Simulation summary

ScGe2NbTe8 in Cm by PET-OMAD-S (machine-learned potential) -> unit cell volume (24 atoms) 661.6 Å³
CrKO6Os in #149 by GGA-PBEsol (remark: doubtful) -> unit cell volume 131.3 Å³, number of atoms in the cell 9
Ge2O5W in #14 by r²SCAN -> cell volume (Z = 4) 507.2 Å³
beryllium phosphorus nitride in #122 by GGA-PBE -> volume of the conventional unit cell (Z = 4) 243.3 Å³
AlCu2Ru in #216 by r²SCAN -> cell volume V (16 atoms) 200.8 Å³
RbWOBr4 in C2/m by r²SCAN -> conventional cell volume (Z = 2) 407.1 Å³, volume per atom 29.08 Å³
MgO4ScW in #74 by HSE -> unit-cell volume 316.1 Å³, number of formula units Z 4
AsLiS2Tm2 in #164 by r²SCAN -> cell volume 126.1 Å³, number of formula units Z 1
Hf3O8Si in #121 by MS0 -> unit cell volume (24 atoms) 250.4 Å³
CrRuV6 in #123 by OFR2 -> conventional cell volume 101.9 Å³, number of atoms in the cell 8
Cu4NbPd in #216 by GGA-PBEsol -> unit cell volume (24 atoms) 304.9 Å³, volume per atom 12.70 Å³
α-ZrNI in Pmmn by rev-vdW-DF2 -> cell volume 145.7 Å³, number of formula units Z 2
CaMgMo2O8 in #89 by MACE-MPA-0+D3(BJ) (machine-learned potential) -> cell volume V 143.2 Å³, number of formula units Z 1
SiGe in P4122 by DFT-LDA -> cell volume V (8 atoms) 164.8 Å³, volume per atom 20.60 Å³
PbPd2Y2 in #127 by PET-OMat-S (machine-learned potential) -> unit cell volume (Z = 2) 228.6 Å³
Li2MgO4Ti in #5 by HSE -> cell volume V 142.4 Å³, number of atoms in the cell 16, volume per atom 8.900 Å³